| compound | symmetry | case | theory | remark | net spin moment [μ_B/atom] |
|---|---|---|---|---|---|
| MgBH3 | Pnma | - | r2SCAN | - | 0.00 |
| FePd5Al2 | Pbam | - | r2SCAN | - | 0.46 |
| IrNi₃Co₆Al₂ | P3m1 | - | PBEsol+SOC | - | 0.81 |
| CeIn₃ | Pm-3m | - | PBE0 | in its own antiferromagnetic order | 0.00 |
| BaMgO₂ | P3₁21 | - | r2SCAN | - | 0.00 |
| FeAuNi | I4mm | - | BLYP | - | 1.17 |
| Co₂Sn₃ | P6₃/mmc | - | r2SCAN | - | 0.00 |
| Sc₆PdSi₂ | P-62m | - | r2SCAN | - | 0.35 |
| GdInAl₃ | I4mm | - | PBEsol+SOC | not the ground state | 1.38 |
| CePa₂O₇ | R-3m | - | HSE06 | - | 0.00 |
| YUO₄ | P4/mmm | +2.4% biaxial strain in the (001) plane, other dimensions held | MGGAC | - | 0.17 |
| FeNiIr2 | I-4m2 | - | r2SCAN | - | 1.00 |